According to DFT-r2SCAN, colquiriite-type LiSrGaF6 has an energy above the convex hull of 0.0 meV/atom, a cohesive energy per atom of 4.72 eV/atom and a ρ of 3.89 g cm⁻³.

At the DFT-r2SCAN level, Y4Pt2Ag (R-3m, rhombohedral) (remark: metallic, and in good metals electrons carry most of the heat) shows a bulk-to-shear modulus ratio of 3.38, a longitudinal wave speed c_L of 3.79 km/s, a transverse sound velocity of 1.75 km/s, an average acoustic velocity of 1.97 km/s, a Debye temperature of 202 K and a minimum phonon thermal conductivity of 0.48 W/(m K).

According to DFT-r2SCAN, Ca2Au15Sb2 (R-3m) has a g(E_F) of 0.29 per eV per atom.

According to r²SCAN+rVV10, the Pd(111)–GeO2(0001) (quartz structure) interface (remark: this method failed a lab check: a work of adhesion's change between two substrates) has a work of separation of 0.510 J m⁻², a work of adhesion (lesser of the work of separation and twice the metal surface energy) of 0.515 J m⁻² and a contact angle θ of 137 deg.